DFT results

| Formula | Space group | System | Functional | Surface semilocal electron affinity [eV] | Surface semilocal ionisation energy [eV] |
|---|---|---|---|---|---|
| wolframite-type ScTaO4 | P2/c | (010) surface | r2SCAN+rVV10 | 2.74 | 7.43 |